Simulation summary

HSE06 run on SnMnAg2Te4 in Pmn21, No. 31 finished: computed minimum direct energy gap = 0.96 eV, computed energy gap including spin-orbit interaction = 0.84 eV
r2SCAN+rVV10 run on 2H-chromium diselenide, at 600 K finished: a-axis lattice thermal conductivity = 20 W/(m K), lattice thermal conductivity along [010] = 20 W/(m K), c-axis lattice thermal conductivity = 1.5 W/(m K)
DD-r2SCANH with spin-orbit coupling run on argyrodite-type Ag7AsS6, on the r2SCAN structure finished: computed band-gap energy = 1.54 eV
r²SCAN run on Pt2IrRhLa8 in P2/m, No. 10 finished: La 5d PDOS at E_F (states/eV/La atom) = 0.83, La 4f PDOS at E_F (states/eV/La atom) = 0.082, Rh 4d PDOS at E_F (states/eV/Rh atom) = 0.11, Ir 5d PDOS at E_F (states/eV/Ir atom) = 0.096, Pt 5d PDOS at E_F (states/eV/Pt atom) = 0.081
r²SCAN run on Cs2Pb2PoCO3F2 in P3m1, No. 156 finished: volumetric mass density = 6.07 g/cm3, ΔE vs. competing phases = 28 meV atom⁻¹, cohesion energy = 4.23 eV atom⁻¹
HSEsol run on AgSbS in Pnma, No. 62 finished: computed lowest direct band-gap energy E_dir = 0.790 eV
Stillinger-Weber (force field) run on Cd4SSe2Te in Pmm2, No. 25 finished: lowest optical phonon frequency at Γ (imaginary shown as negative) = 60.38 cm^-1
r²SCAN run on TiNa2Te3O12 in C2/m, No. 12 finished: effective mass of holes in the a direction = 1.2 m0, hole effective mass along the b axis = 2.8 m0